DFT results

According to r²SCAN, hexagonal Ti5Sb3N [No. 193] has a DOS at E_F with SOC of 0.69 per eV per atom.
According to r²SCAN, Nb4Rh3Pt2 [C2/m] has a DOS at E_F with SOC of 0.82 per eV per atom and a cohesive energy E_c including the spin-orbit interaction of 6.27 eV per atom.
At the r2SCAN+rVV10 level, cubic AgPd4Te8 [No. 216] shows a DOS at E_F with SOC of 0.56 per eV per atom.
At the r2SCAN+rVV10 level, YSc2In3Te6 [C2/m] shows a DOS at E_F with SOC of 0.10 per eV per atom.
According to r2SCAN+rVV10, monoclinic PdSb4 [No. 14] has a DOS at E_F with SOC of 0.36 per eV per atom.
According to r²SCAN, RhPd3Sb2 [C2/m] has a DOS at E_F with SOC of 0.60 per eV per atom.
According to r²SCAN, rhombohedral CaPtAu2Ga4 [No. 166] has a DOS at E_F with SOC of 0.37 per eV per atom.
According to r²SCAN, orthorhombic Ti8VSn2 [No. 71] has a DOS at E_F with SOC of 0.70 per eV per atom.
According to r²SCAN, tetragonal CaLa2Au3 [No. 123] has a DOS at E_F with SOC of 0.66 per eV per atom.
According to r2SCAN+rVV10, GeSb6Te10 [R-3m] has a DOS at E_F with SOC of 0.005 per eV per atom.
At the r²SCAN level, hexagonal GdPt2Sn [No. 194] shows a DOS at E_F with SOC of 0.45 per eV per atom.
According to r2SCAN+rVV10, hexagonal Y6CuBi2 [No. 189] has a DOS at E_F with SOC of 0.61 per eV per atom.